{"compound": "DyScP₂", "space_group": "R3̄m", "method": "r2SCAN", "volume of the conventional unit cell (hexagonal axes, Z = 3) [Å³]": 248.8, "volume per atom [Å³]": 20.73}
{"compound": "HgAl₂S₂", "space_group": "P6̄m2", "method": "r²SCAN+rVV10", "volume of the conventional unit cell (5 atoms) [Å³]": 118.9}